| Formula | Space group | Theory | Result |
|---|---|---|---|
| SnTa8 | R-3, rhombohedral | DFT (r2SCAN) | cell volume (hexagonal axes, 27 atoms) 496.8 Å³; volume per atom 18.40 Å³ |
| AgGe | P6/mmm | PET-OMAD-S (machine-learned potential) | conventional cell volume (Z = 3) 120.0 Å³ |
| SmBi2O4Cl | P4/mmm | DFT (r2SCAN) | cell volume 137.5 Å³; number of formula units Z 1 |
| Al2Ga3P4As | Cm, monoclinic | GFN1-xTB (tight binding) | unit cell volume 443.7 Å³; number of formula units Z 2 |